First-principles data

Compound	Symmetry	Method	Relative AFQMC correction to the equilibrium volume [%]
tetragonal Ag2AlBO4	I-4, No. 82	AFQMC on the volume (against r2SCAN)	0.1